Calculated properties

tetragonal CaRa2Si (P4/nmm) by r²SCAN -> density 4.91 g/cm³, energy above competing phases 43 meV/atom, cohesive energy 2.72 eV/atom, states at Fermi level 0.51 per eV per atom
cubic Ag3Al (Pm-3m) by GGA-PBEsol -> density 8.981 g/cm³, mean distance to the nearest neighbour 2.841 Å, lattice constant a 4.017 Å, mean distance from Al to its 12 nearest neighbours 2.841 Å, mean distance from Ag to its 12 nearest neighbours 2.841 Å [experiment: Ag3Al (Mn type (cP20), P4332): density 8.7 g/cm³]
Gd2LuO4I (Imm2) by BEEF-vdW -> density 6.97 g/cm³
A15 CoV3 by r²SCAN -> density 7.131 g/cm³, mean distance to the nearest neighbour 2.378 Å, lattice constant a 4.620 Å, mean distance from the Co site to its 12 nearest neighbours 2.583 Å [experiment: a = 4.68 Å (A15)]